DFT results

According to BEEF-vdW, neutral V<sub>In</sub> (site 5 of 5) in Pd<sub>2</sub>Ni<sub>2</sub>AgIn<sub>5</sub> [P3m1, no. 156] (30-atom simulation cell) has a density of states within about 0.4 eV of the Fermi level of 0.535 states/eV per atom. At the HSE12s level, neutral Cu<sub>Ni</sub> in Ni<sub>2</sub>CuSb [Fm-3m, no. 225] (32-atom simulation cell) shows a density of states within about 0.4 eV of the Fermi level of 0.309 states/eV per atom. According to TM, neutral Sr<sub>i</sub> in SrAu<sub>2</sub>ZnGa [I-4m2, no. 119] (25-atom simulation cell) has a density of states within about 0.4 eV of the Fermi level of 0.398 states/eV per atom. According to DFT-PBEsol, a neutral vanadium-on-Au antisite in VPd<sub>2</sub>Au<sub>2</sub> [I4/mmm, no. 139] (25-atom simulation cell) has a density of states within about 0.4 eV of the Fermi level of 0.857 states/eV per atom, a spin polarisation near the Fermi level of 11.18 %, a net spin moment of the cell of 1.885 μB and a largest spin moment on one atom of 1.882 μB. At the BEEF-vdW level, As<sub>Sn</sub> in Y<sub>5</sub>Sn<sub>3</sub> [P6<sub>3</sub>/mcm, no. 193] (sublattice concentration 1/12) shows a density of states within about 0.4 eV of the Fermi level of 0.714 states/eV per atom. At the DFT-r2SCAN level, a neutral Fe vacancy in MgTiFe4 [F-43m] (24-atom cell) (remark: doubtful) shows a density of states within about 0.4 eV of the Fermi level of 0.690 states/eV per atom, a spin polarisation near the Fermi level of -47.63 %, a net spin moment of the cell of 28.83 μB and a largest spin moment on one atom of 2.718 μB. At the MS-PBEl level, Ti<sub>3</sub>GaC [Cmcm, no. 63] shows a density of states within about 0.4 eV of the Fermi level of 0.631 states/eV per atom. According to DFT-r2SCAN, Hf2AlSi2 [C2/m] has a density of states within about 0.4 eV of the Fermi level of 0.385 states/eV per atom. At the AM05 level, CoMoSe4 [P2/c] shows a density of states within about 0.4 eV of the Fermi level of 0.564 states/eV per atom. According to DFT-r2SCAN, Fe3Co3Pt2Ni2 [P4mm] has a density of states within about 0.4 eV of the Fermi level of 0.591 states/eV per atom, a spin polarisation near the Fermi level of -55.17 % and a largest spin moment on one atom of 3.116 μB. At the HISS level, Ge<sub>5</sub>Pb<sub>3</sub>C<sub>6</sub> [Cm, no. 8] shows a density of states within about 0.4 eV of the Fermi level of 0.150 states/eV per atom. At the DFT (LDA) level, TaTiW<sub>8</sub> [P-1, no. 2] shows a density of states within about 0.4 eV of the Fermi level of 0.504 states/eV per atom. At the DFT-HSE06 level, Ni<sub>Si</sub> (4-fold site) in ScPt<sub>2</sub>Si<sub>2</sub> [P4/nmm, no. 129] (sublattice concentration 1/16) shows a density of states within about 0.4 eV of the Fermi level of 0.371 states/eV per atom. At the LDA (VWN) level, Pd<sub>Rh</sub> in Mg<sub>5</sub>RhAg [P4/mmm, no. 123] (sublattice concentration 1/4) shows a density of states within about 0.4 eV of the Fermi level of 0.416 states/eV per atom. At the DFT-r2SCAN level, NbSTe [Cm, no. 8] (at 1.5 gigapascals) (remark: doubtful: the average over energy may be far from the value at the Fermi level itself, and can even change the other way) shows a density of states within about 0.4 eV of the Fermi level of 0.619 states/eV per atom. According to DFT-r2SCAN, Pt<sub>Pd</sub> in PdAl [P2<sub>1</sub>3, no. 198] (sublattice concentration 1/16) has a density of states within about 0.4 eV of the Fermi level of 0.258 states/eV per atom.